Simulation summary

| crystal | space group | method | result | experiment |
|---|---|---|---|---|
| CaMn2O4 | Pbcm | HSE06 | ε_inf 4.81; refractive index n 2.19; n_max − n_min 0.120; below-bandgap Fresnel reflectance 0.140; electronic polarisability 10.2 Å³ per formula unit | refractive index 2.42 (marokite, single crystal, at 589 nm, middle principal value, approximate value) |
| HgICl2 | P-1, no. 2 | r²SCAN+rVV10 shifted to the HSE06 gap | ε_inf 15.8; birefringence in the long-wavelength limit 4.632; birefringence (λ = 589 nm) 2.058; optical absorption edge at 1 μm⁻¹ (direct transitions only) 0.70 eV; calculated absorption onset relative to the band gap 0.03 eV | - |
| LaOBr (lanthanum oxybromide) | P4/nmm, no. 129 | r2SCAN | ε_inf 4.30; ε_ionic 10.3; refractive index n 2.07; n_max − n_min 0.075; below-bandgap Fresnel reflectance 0.122; electronic polarisability 8.20 Å³ per formula unit | LaOBr (tetragonal, P4/nmm): refractive index 2 (Tb- or Tm-doped phosphor) |
| BiInO3 (bismuth indate) | Pnma, no. 62 | HSE06 | ε_inf 5.39; refractive index n 2.32; n_max − n_min 0.051; below-bandgap Fresnel reflectance 0.158; electronic polarisability 9.74 Å³ per formula unit | - |
| Sc2(SeO3)3 (scandium selenite) | P6_3/m, no. 176 | HSE06 | ε_inf 3.04; refractive index n 1.74; n_max − n_min 0.074; below-bandgap Fresnel reflectance 0.074; electronic polarisability 21.5 Å³ per formula unit | - |
| CaSr5S6 | C2/m, no. 12 | r²SCAN and r²SCAN+rVV10 | ε_inf 4.35; ε_ionic 6.13; refractive index n 2.09; n_max − n_min 0.000; below-bandgap Fresnel reflectance 0.124; electronic polarisability 40.0 Å³ per formula unit | - |
| Pr4K5Si4O16F | I-4, no. 82 | r2SCAN | ε_inf 3.08; ε_ionic 7.25; refractive index n 1.76; n_max − n_min 0.005; below-bandgap Fresnel reflectance 0.075; electronic polarisability 41.6 Å³ per formula unit | - |
| BaZnO2 (barium zincate) | P3_121, no. 152 | r2SCAN | ε_inf 3.88; ε_ionic 9.72; refractive index n 1.97; n_max − n_min 0.012; below-bandgap Fresnel reflectance 0.106; electronic polarisability 7.85 Å³ per formula unit | - |
| bixbyite yttrium oxide | - | r2SCAN | ε_inf 3.75; ε_ionic 9.02; refractive index n 1.94; n_max − n_min 0.000; below-bandgap Fresnel reflectance 0.102; electronic polarisability 8.52 Å³ per formula unit | electronic permittivity 3.64, refractive index 1.92 (average index) |
| Ca4PdO6 | R-3c | HSE06 | ε_inf 4.33; refractive index n 2.08; n_max − n_min 0.060; below-bandgap Fresnel reflectance 0.123; electronic polarisability 17.5 Å³ per formula unit | - |
| PtMgO3 | R3c, no. 161 | r2SCAN | ε_inf 8.14; ε_ionic 3.27; refractive index n 2.85; n_max − n_min 0.133; below-bandgap Fresnel reflectance 0.231; electronic polarisability 8.83 Å³ per formula unit | - |
| ZrSe2 (zirconium diselenide) | R-3m, no. 166 | HSE06 | ε_inf 9.04; refractive index n 3.01; n_max − n_min 1.011; below-bandgap Fresnel reflectance 0.251; electronic polarisability 13.7 Å³ per formula unit | - |